## K1 Na1 O4 Se1 (I-4)
MS-B86bl results
unit cell volume: 310.4 Å³
number of atoms in the cell: 14

## Sc5Sb3S (P63/mcm)
r2SCAN meta-GGA results
unit cell volume: 383.2 Å³
number of atoms in the cell: 18

## lithium osmium fluoride LiOsF6 (R-3)
HSE06 hybrid DFT results
unit cell volume (hexagonal axes, 24 atoms): 336.8 Å³
volume per atom: 14.03 Å³

## Ir5Ni (P4/mmm)
PET-OMat-S (machine-learned potential) results
unit cell volume (Z = 1): 83.54 Å³

## Mg2Hg4Se5S (P1)
HSE06 hybrid DFT results
unit cell volume (Z = 1): 333.2 Å³

## PbReO3 (Imma)
r2SCAN meta-GGA results
unit cell volume: 254.8 Å³
number of formula units Z: 4

## elpasolite Rb2NaYF6
r2SCAN meta-GGA results
unit cell volume (40 atoms): 688.4 Å³
volume per atom: 17.21 Å³

## tin sulfide SnS (P21/m)
rev-vdW-DF2 results
unit cell volume (4 atoms): 96.57 Å³

## indium gallium aluminum antimonide InGa2Al2Sb5 (Cm)
DFT (PBE) results
unit cell volume: 622.0 Å³
number of formula units Z: 2

## niobium sulfide NbS2 (P-3m1)
PBE+D3(BJ) results
unit cell volume (Z = 1): 54.65 Å³

## sodium calcium nitride Na2Ca2N (P-3m1)
r2SCAN+rVV10 results
unit cell volume (Z = 2): 283.8 Å³
volume per atom: 28.38 Å³

## Na2N2O3·H2O (Pbcm)
r2SCAN meta-GGA results
unit cell volume (Z = 4): 404.8 Å³
volume per atom: 10.12 Å³

## Sc2MnRh3 intermetallic (P-3m1)
PET-OMat-S (machine-learned potential) results
unit cell volume: 95.47 Å³
number of formula units Z: 1

## lithium bismuth sulfide Li5BiS4 (Aem2)
r2SCAN+rVV10 results
unit cell volume (40 atoms): 734.0 Å³

## cadmium tin sulfide Cd3SnS4 (I-42m)
mBEEF results
unit cell volume: 444.3 Å³
number of atoms in the cell: 16
volume per atom: 27.77 Å³

## Hg5S4Te (P3m1)
r2SCAN meta-GGA results
unit cell volume (20 atoms): 556.3 Å³
volume per atom: 27.81 Å³

## RbYO2 (R-3m)
r2SCAN meta-GGA results
unit cell volume (hexagonal axes, Z = 3): 205.1 Å³

## AgCuSn2 intermetallic (P-3m1)
DFT (PBE) results
unit cell volume (4 atoms): 86.35 Å³

## 2H graphite (C)
DFT-LDA results
unit cell volume: 34.40 Å³
number of atoms in the cell: 4
volume per atom: 8.600 Å³

## Hf6NiPt intermetallic (Pm-3)
r2SCAN meta-GGA results
unit cell volume (8 atoms): 153.2 Å³

## Pt4Cu3Ga intermetallic (P4/mmm)
r2SCAN meta-GGA results
unit cell volume (Z = 1): 108.8 Å³

## BiSeBr (P21/m)
optPBE-vdW results
unit cell volume (Z = 2): 201.9 Å³

## Cu2 Li1 S4 Sb1 (I-42m)
r2SCAN meta-GGA results
unit cell volume: 321.4 Å³
number of formula units Z: 2
volume per atom: 20.09 Å³

## TiO2-II
PET-OMat-S+D3(BJ) (machine-learned potential) results
unit cell volume: 123.8 Å³
number of formula units Z: 4